[PBEsol+DMFT] Pt5Ni7 (No. 12), (001) surface, 5.5 Å thick film: Sommerfeld parameter γ = 310.8 mJ/(mol K²)
[r2SCAN meta-GGA] Ba2SrF6 (No. 71): vibrational entropy at 50 K = 23.4 J/(mol K), vibrational entropy at 100 K = 82.8 J/(mol K), vibrational entropy at 200 K = 193.5 J/(mol K), vibrational entropy at 298 K = 273.6 J/(mol K), vibrational entropy at 600 K = 423.9 J/(mol K), vibrational entropy at 1000 K = 537.3 J/(mol K)
[r2SCAN meta-GGA] In8Ga3Bi2 (No. 12): convex hull distance ΔE_hull = 88 meV per atom, atomization energy per atom = 2.42 eV atom⁻¹, total density of states (TDOS) at E_F = 0.42 per eV per atom, unrenormalized Sommerfeld coefficient γ_0 = 12.7 mJ/(mol K²), calculated density = 7.51 g cm⁻³, ΔE_f with SOC = 0.061 eV atom⁻¹
[r2SCAN meta-GGA] WO3 (No. 14): vibrational entropy at 50 K = 4.8 J/(mol K), vibrational entropy at 100 K = 18.4 J/(mol K), vibrational entropy at 200 K = 49.2 J/(mol K), vibrational entropy at 298 K = 75.2 J/(mol K), vibrational entropy at 600 K = 132.4 J/(mol K), vibrational entropy at 1000 K = 180.4 J/(mol K); vs measured: WO3 (monoclinic, P21/c): standard entropy = 18.14 cal/(mol K) (298 K)
[r2SCAN meta-GGA] ordered Ti2Ga0.5Al2.5 (No. 83): convex hull distance ΔE_hull = 11 meV per atom, atomization energy per atom = 4.42 eV atom⁻¹, total density of states (TDOS) at E_F = 0.56 per eV per atom, unrenormalized Sommerfeld coefficient γ_0 = 6.60 mJ/(mol K²), calculated density = 4.14 g cm⁻³
[r²SCAN+DMFT at 600 K with a fixed double counting] YScV2Ge2 (No. 107), double counting: fixed, bands: r2scan, kelvin: 600: minimum of the magnetic-ion character at the VBM and at the CBM (DMFT, 0 if gapless or if the gap is set by a wide band) = 0.00 %, electronic heat capacity coefficient by DMFT = 23.4 mJ/(mol K²)
[PBEsol+DMFT at 600 K with a fixed double counting] Ni5CoS8 (R-3m), double counting: fixed, bands: pbesol, kelvin: 600: minimum of the magnetic-ion character at the VBM and at the CBM (DMFT, 0 if gapless or if the gap is set by a wide band) = 0.00 %, electronic heat capacity coefficient by DMFT = 17 mJ/(mol K²)
[PBEsol+DMFT] Mg3VRh4 (No. 123), (110) surface, 4.3 Å thick film: Sommerfeld parameter γ = 20.544 mJ/(mol K²)
[r2SCAN meta-GGA] YVOSe2 (No. 12): convex hull distance ΔE_hull = 62 meV per atom, atomization energy per atom = 5.49 eV atom⁻¹, total density of states (TDOS) at E_F = 0.03 per eV per atom, unrenormalized Sommerfeld coefficient γ_0 = 0.40 mJ/(mol K²), calculated density = 5.78 g cm⁻³
[PBEsol+DMFT] Cr3MnSn2 (No. 99): Sommerfeld parameter γ = 30.672 mJ/(mol K²)
[r2SCAN meta-GGA] beta′-NbRu: convex hull distance ΔE_hull = 80 meV per atom, atomization energy per atom = 6.59 eV atom⁻¹, total density of states (TDOS) at E_F = 1.12 per eV per atom, unrenormalized Sommerfeld coefficient γ_0 = 5.26 mJ/(mol K²), calculated density = 10.21 g cm⁻³
[r2SCAN meta-GGA] BaMgPtZn2 (Imm2): convex hull distance ΔE_hull = 75 meV per atom, atomization energy per atom = 2.95 eV atom⁻¹, total density of states (TDOS) at E_F = 0.47 per eV per atom, unrenormalized Sommerfeld coefficient γ_0 = 5.55 mJ/(mol K²), calculated density = 7.19 g cm⁻³, ΔE_f with SOC = -0.458 eV atom⁻¹
[r2SCAN meta-GGA] La5Cu2Ag (No. 140): convex hull distance ΔE_hull = 46 meV per atom, atomization energy per atom = 3.90 eV atom⁻¹, total density of states (TDOS) at E_F = 1.08 per eV per atom, unrenormalized Sommerfeld coefficient γ_0 = 20.40 mJ/(mol K²), calculated density = 6.73 g cm⁻³
[r2SCAN meta-GGA] La5GaAl2 (No. 140): convex hull distance ΔE_hull = 33 meV per atom, atomization energy per atom = 4.10 eV atom⁻¹, total density of states (TDOS) at E_F = 0.82 per eV per atom, unrenormalized Sommerfeld coefficient γ_0 = 15.52 mJ/(mol K²), calculated density = 5.64 g cm⁻³
[r2SCAN meta-GGA] BaPd2Sn2 (C2/m): convex hull distance ΔE_hull = 7 meV per atom, atomization energy per atom = 4.10 eV atom⁻¹, total density of states (TDOS) at E_F = 0.51 per eV per atom, unrenormalized Sommerfeld coefficient γ_0 = 6.05 mJ/(mol K²), calculated density = 7.70 g cm⁻³, ΔE_f with SOC = -0.742 eV atom⁻¹
[r²SCAN, harmonic] LaGa2 (No. 191): upper-to-lower edge frequency ratio of the lowest phonon band gap (r2SCAN, 1 if no gap) = 1, r2SCAN ZPE = 23.8 meV per atom, vibrational entropy S_vib at 298 K (r2SCAN) = 120.0 J/(mol K)
[r2SCAN meta-GGA] CaAu3Ge (No. 129): convex hull distance ΔE_hull = 26 meV per atom, atomization energy per atom = 3.74 eV atom⁻¹, total density of states (TDOS) at E_F = 0.41 per eV per atom, unrenormalized Sommerfeld coefficient γ_0 = 4.85 mJ/(mol K²), calculated density = 11.15 g cm⁻³, ΔE_f with SOC = -0.501 eV atom⁻¹
[r2SCAN meta-GGA] cordierite (Mg2Al4Si5O18): Cv (T = 50 K) = 44 J/(mol K), Cv (T = 100 K) = 154 J/(mol K), Cv (T = 200 K) = 334 J/(mol K), Cv (T = 298 K) = 452 J/(mol K), Cv (T = 600 K) = 618 J/(mol K), Cv (T = 1000 K) = 682 J/(mol K); vs measured: heat capacity = 460 J/(mol K) (cordierite)
[r2SCAN meta-GGA] Ta2FeB2 (No. 71): convex hull distance ΔE_hull = 60 meV per atom, atomization energy per atom = 7.25 eV atom⁻¹, total density of states (TDOS) at E_F = 0.33 per eV per atom, unrenormalized Sommerfeld coefficient γ_0 = 3.90 mJ/(mol K²), calculated density = 13.05 g cm⁻³, ΔE_f with SOC = -0.658 eV atom⁻¹
[PBEsol+DMFT] V2Sn (No. 139), +1.5% biaxial strain parallel to (001): Sommerfeld parameter γ = 7.191 mJ/(mol K²)
[r2SCAN meta-GGA] LaBN2 (No. 2): vibrational entropy at 50 K = 5.2 J/(mol K), vibrational entropy at 100 K = 18.8 J/(mol K), vibrational entropy at 200 K = 45.2 J/(mol K), vibrational entropy at 298 K = 67.6 J/(mol K), vibrational entropy at 600 K = 120.0 J/(mol K), vibrational entropy at 1000 K = 165.6 J/(mol K)
[r2SCAN meta-GGA] Ca2Pd4ZnGe3 (No. 115): convex hull distance ΔE_hull = 39 meV per atom, atomization energy per atom = 4.07 eV atom⁻¹, total density of states (TDOS) at E_F = 0.47 per eV per atom, unrenormalized Sommerfeld coefficient γ_0 = 11.1 mJ/(mol K²), calculated density = 7.02 g cm⁻³
[PBEsol+DMFT] Sc2Ru4BCSi2 (No. 38): Sommerfeld parameter γ = 8.03 mJ/(mol K²)
[PBEsol+DMFT] IrRu7 (No. 225): Sommerfeld parameter γ = 22.864 mJ/(mol K²)